monoclinic F$_{6}$KLiTi in #14 was studied in DFT-r2SCAN, where its magnetic moment equals 0.00 μB per formula unit.
Within TASK, orthorhombic Al$_{7}$CoNb$_{2}$Ti$_{2}$ in #44 (remark: another spin order may be lower) is found to have a magnetic moment of 1.42 μB per formula unit.